r²SCAN+U gives strontium manganese titanium oxide (Sr3MnTiO7) (I4mm) (at a temperature of 600 K) a single-grain lattice thermal conductivity κl (a axis, 100 nm grain) of 3.5 W m-1 K-1, an intragrain lattice thermal conductivity along b for a grain size of 100 nm of 3.5 W m-1 K-1 and a c-axis κph within one 100 nm crystallite of 1.7 W m-1 K-1. r²SCAN+U predicts that IrNiSbO6 (P42nm) (at a temperature of 600 K) has a single-grain lattice thermal conductivity κl (a axis, 100 nm grain) of 7.6 W m-1 K-1, an intragrain lattice thermal conductivity along b for a grain size of 100 nm of 7.6 W m-1 K-1 and a c-axis κph within one 100 nm crystallite of 8.8 W m-1 K-1. r²SCAN predicts that SbO2F (Cc) (at a temperature of 300 K) has a single-grain lattice thermal conductivity κl (a axis, 100 nm grain) of 8.9 W m-1 K-1, an intragrain lattice thermal conductivity along b for a grain size of 100 nm of 6.4 W m-1 K-1 and a c-axis κph within one 100 nm crystallite of 7.5 W m-1 K-1. r²SCAN gives LaBiO4 (C2/c) (at 600 K) a single-grain lattice thermal conductivity κl (a axis, 100 nm grain) of 2.3 W m-1 K-1, an intragrain lattice thermal conductivity along b for a grain size of 100 nm of 1.6 W m-1 K-1 and a c-axis κph within one 100 nm crystallite of 2.1 W m-1 K-1.